Vanadium substituting for Mg in Cu₂MgS₂Se₂Si (Fmm2) was studied in r2SCAN with HSE06 band edges (remark: further charges may be stable), where its zero phonon line (electron capture at charge +1) equals 1.77 eV, its relaxation energy (electron capture at charge +1) equals 0.28 eV, its mean phonon energy (electron capture at charge +1) equals 33 meV, its lower bound on the Huang Rhys factor (electron capture at charge +1) equals 8.7, its classical barrier to nonradiative capture (electron capture at charge +1) equals 1.94 eV and its emission peak if radiative (electron capture at charge +1) equals 1.49 eV. Within r2SCAN with HSE06 band edges, a P antisite on the B site in zinc-blende BP (F4̄3m) (remark: further charges may be stable) is found to have a zero phonon line (hole capture at charge +1) of 1.10 eV, a relaxation energy (hole capture at charge +1) of 0.18 eV, a mean phonon energy (hole capture at charge +1) of 60 meV, a lower bound on the Huang Rhys factor (hole capture at charge +1) of 3.0, a classical barrier to nonradiative capture (hole capture at charge +1) of 1.21 eV and an emission peak if radiative (hole capture at charge +1) of 0.93 eV.